Within r2SCAN+rVV10, arsenic-selenium-sulfur glass (10 at.% As, 60 at.% Se and 30 at.% S) (remark: a learned potential made the glass; this method failed its lab check; its conductivities tend to be low) is found to have a thermal conductivity (Allen-Feldman, 300 K) of 0.129 W m⁻¹ K⁻¹ and a D$_{th}$ at 300 K of 0.0994 mm²/s.
Within r2SCAN+rVV10, Sb–Se glass (15 at.% Sb and 85 at.% Se) (remark: a learned potential made the glass; this method failed its lab check; its conductivities tend to be low) is found to have a thermal conductivity (Allen-Feldman, 300 K) of 0.134 W m⁻¹ K⁻¹ and a D$_{th}$ at 300 K of 0.105 mm²/s.
Within r2SCAN+rVV10, Ge–Sb–Se glass (29 at.% Ge, 38 at.% Sb and 33 at.% Se) (remark: a learned potential made the glass; this method failed its lab check; its conductivities tend to be low) is found to have a thermal conductivity (Allen-Feldman, 300 K) of 0.166 W m⁻¹ K⁻¹ and a D$_{th}$ at 300 K of 0.121 mm²/s.
TaHfO$_x$ glass (Ta:Hf = 95:5) was studied in r2SCAN+rVV10 (remark: a learned potential made the glass; this method failed its lab check; its conductivities tend to be low), where its thermal conductivity (Allen-Feldman, 300 K) equals 0.674 W m⁻¹ K⁻¹ and its D$_{th}$ at 300 K equals 0.303 mm²/s.
Within r2SCAN+rVV10, SiNH glass (atomic ratio Si:N:H = 64:9:27, density 2.093 g/cm³) (remark: a learned potential made the glass; this method failed its lab check; its conductivities tend to be low) is found to have a thermal conductivity (Allen-Feldman, 300 K) of 0.561 W m⁻¹ K⁻¹ and a D$_{th}$ at 300 K of 0.326 mm²/s.
Within r2SCAN+rVV10, amorphous Ge24Se76 (remark: a learned potential made the glass; this method failed its lab check; its conductivities tend to be low) is found to have a thermal conductivity (Allen-Feldman, 300 K) of 0.138 W m⁻¹ K⁻¹ and a D$_{th}$ at 300 K of 0.110 mm²/s.
silicon yttrium calcium oxynitride glass (Si$_{0.74}$Y$_{0.15}$Ca$_{0.11}$O$_{0.761}$N$_{0.703}$) was studied in r2SCAN+rVV10 (remark: a learned potential made the glass; this method failed its lab check; its conductivities tend to be low), where its thermal conductivity (Allen-Feldman, 300 K) equals 0.918 W m⁻¹ K⁻¹ and its D$_{th}$ at 300 K equals 0.454 mm²/s.
amorphous Si76N24 at 2.463 g/cm³ was studied in r2SCAN+rVV10 (remark: a learned potential made the glass; this method failed its lab check; its conductivities tend to be low), where its thermal conductivity (Allen-Feldman, 300 K) equals 0.814 W m⁻¹ K⁻¹ and its D$_{th}$ at 300 K equals 0.460 mm²/s.
Within r2SCAN+rVV10, Ta$_{0.4}$Si$_{0.39}$Hf$_{0.21}$O$_x$ glass (remark: a learned potential made the glass; this method failed its lab check; its conductivities tend to be low) is found to have a thermal conductivity (Allen-Feldman, 300 K) of 0.599 W m⁻¹ K⁻¹ and a D$_{th}$ at 300 K of 0.304 mm²/s.
amorphous Sb35Ge7Se58 was studied in r2SCAN+rVV10 (remark: a learned potential made the glass; this method failed its lab check; its conductivities tend to be low), where its thermal conductivity (Allen-Feldman, 300 K) equals 0.163 W m⁻¹ K⁻¹ and its D$_{th}$ at 300 K equals 0.126 mm²/s.
Within r2SCAN+rVV10, P–Se–S glass (13 at.% P, 24 at.% Se and 63 at.% S) (remark: a learned potential made the glass; this method failed its lab check; its conductivities tend to be low) is found to have a thermal conductivity (Allen-Feldman, 300 K) of 0.139 W m⁻¹ K⁻¹ and a D$_{th}$ at 300 K of 0.106 mm²/s.
amorphous As9S85Se6 was studied in r2SCAN+rVV10 (remark: a learned potential made the glass; this method failed its lab check; its conductivities tend to be low), where its thermal conductivity (Allen-Feldman, 300 K) equals 0.155 W m⁻¹ K⁻¹ and its D$_{th}$ at 300 K equals 0.116 mm²/s.